Computed values

crystal & symmetry & theory & result \\
\hline
antifluorite magnesium methanide & - & HSE06 hybrid DFT & computed direct gap E_g^dir 2.31 eV \\
YFe2O4 & C2/m & r2SCAN+U & average Y Bader charge 2.24 e; average Fe Bader charge 1.66 e; average O Bader charge -1.39 e \\